Simulation summary

With DFT-PBEsol, we obtain for AlNi2 in I4/mmm, no. 139 (at the lattice parameters of Pt2Al) (remark: without LO-TO splitting) a highest optical phonon frequency at Γ of 203 cm⁻¹.
With DFT (r2SCAN), we obtain for Cd4O2SeS in I-4, no. 82 a shear sound speed (polycrystalline) of 1.657 km s⁻¹ and an elastic Debye temperature θD of 202.2 K.